{"formula": "LiGe₃SbTe₅", "sg": "R3m", "xc": "r²SCAN+rVV10", "magnetic moment [μB/formula unit]": 0.00}
{"formula": "NaVSe2", "sg": "R-3m", "xc": "r2SCAN meta-GGA", "total spin moment per formula unit [μB]": 2.0}
{"formula": "MoMnIr₆", "sg": "P6̄m2", "xc": "vdW-DF-cx", "remark": "not the ground state", "magnetic moment [μB/formula unit]": 2.34}
{"formula": "FeCoAlSi", "sg": "Pmmm", "xc": "r2SCAN meta-GGA", "magnetic moment [μB per formula unit]": 0.2}
{"formula": "MgTi₂Al₂", "sg": "P4/mbm", "xc": "r2SCAN meta-GGA", "net moment [μB per formula unit]": 0.00}
{"formula": "spinel Ni₃S₄", "xc": "r2SCAN meta-GGA", "total spin moment [μB per formula unit]": 0.15}
{"formula": "Co₅Cu₂Ag₇", "sg": "P4/mmm", "xc": "DFT-LDA", "remark": "another spin order may be lower", "magnetic moment [μB per formula unit]": 8.42}
{"formula": "Cd₈O₇Te", "sg": "Fm3̄m", "xc": "r2SCAN meta-GGA", "total magnetic moment [μB/formula unit]": 0.00}
{"formula": "NaBa₂Cr₄P₄", "sg": "I4mm", "xc": "r²SCAN+rVV10", "magnetic moment per formula unit [μB]": 0.00}
{"formula": "NdPtSn", "sg": "Pnma", "xc": "DFT (PBE)", "remark": "4f moments left out", "net magnetic moment [μB per formula unit]": 0.00}
{"formula": "TiIrBr6", "sg": "C2/c", "xc": "DFT (PBEsol)", "remark": "another spin order may be lower", "magnetic moment per formula unit [μB]": 1.00}
{"formula": "L12 CoPd₃", "xc": "DFT (PBEsol)", "total magnetic moment [μB/formula unit]": 3.05}
{"formula": "Tb₁₈CuAl₅", "sg": "P6̄2m", "xc": "r2SCAN meta-GGA", "remark": "4f moments left out; the magnetic order is undecided", "net magnetic moment [μB per formula unit]": 0.56}
{"formula": "Hf₂ReB₆", "sg": "P6/mmm", "xc": "r2SCAN meta-GGA", "net moment [μB/formula unit]": 0.00}
{"formula": "La₇Cu₁₆ZrO₃₂", "sg": "P1", "xc": "r²SCAN+U", "remark": "the magnetic order is undecided", "magnetic moment [μB/formula unit]": 9.00}
{"formula": "D03 Fe₃Al", "xc": "rev-vdW-DF2", "magnetic moment [μB/formula unit]": 5.87}
{"formula": "spinel HgAl₂S₄", "xc": "r2SCAN meta-GGA", "magnetic moment [μB per formula unit]": 0.00}
{"formula": "LiCaMn₆O₈", "sg": "Fm3̄m", "xc": "r2SCAN meta-GGA", "magnetic moment [μB per formula unit]": 9.6}
{"formula": "CuSiB6S2", "sg": "C2/m", "xc": "r²SCAN+rVV10", "net magnetic moment [μB/formula unit]": 0.00}
{"formula": "PuPt", "sg": "R-3m", "xc": "PBEsol+SOC", "remark": "not the ground state", "total spin moment [μB/formula unit]": 3.30}
{"formula": "BaSe2", "sg": "P63/mmc", "xc": "HSE06+D3", "magnetic moment [μB per formula unit]": 0.00}
{"formula": "Nb₃Mo₇", "sg": "C2/m", "xc": "r²SCAN+rVV10", "magnetic moment [μB per formula unit]": 0.00}
{"formula": "Ra₃TcO₆", "sg": "C2/m", "xc": "r2SCAN meta-GGA", "total spin moment per formula unit [μB]": 0.00}
{"formula": "MnFe2O4", "sg": "Imma", "xc": "r²SCAN+U", "total spin moment per formula unit [μB]": 5.00}